* tetragonal Ru2Rh (I4/mmm): MACE-MPA-0 (machine-learned potential) unit cell volume (Z = 2) 84.63 Å³
* tetragonal In2Ga2Sb3As (P4mm): r2SCAN unit cell volume (8 atoms) 203.8 Å³
* Ni6FeO7 (P63/mmc): r²SCAN+U unit cell volume 259.6 Å³, number of formula units Z 2, volume per atom 9.270 Å³
* orthorhombic BaAg3Ga (Fmm2): r2SCAN volume of the unit cell 482.0 Å³, number of atoms in the cell 20
* beta-HfB2O5: r²SCAN+D4 volume of the unit cell (32 atoms) 270.1 Å³
* triclinic P8Se11S (P1): PET-OMat-S+D3(BJ) (machine-learned potential) (remark: doubtful: it relaxed to a cell whose proportions differ from the given one's by over 8%) volume of the conventional unit cell 471.2 Å³, number of formula units Z 1
* antiperovskite Ba3SnO (Pm-3m): SOGGA volume of the conventional unit cell (Z = 1) 154.8 Å³, volume per atom 30.97 Å³
* rhombohedral SnZnO2 (R-3m): PBE unit cell volume (hexagonal axes) 159.1 Å³, number of formula units Z 3, volume per atom 13.26 Å³
* hexagonal CsAuSb (P63/mmc): r2SCAN unit cell volume (6 atoms) 222.8 Å³
* CsMgBr3 (P63/mmc): vdW-DF3-opt1 unit cell volume (10 atoms) 311.8 Å³
* BaZnIn (P63/mmc): PET-OMAD-S (machine-learned potential) volume of the conventional unit cell 352.7 Å³, number of atoms in the cell 12
* LiCdAuSn (F-43m): LDA cell volume V (16 atoms) 289.7 Å³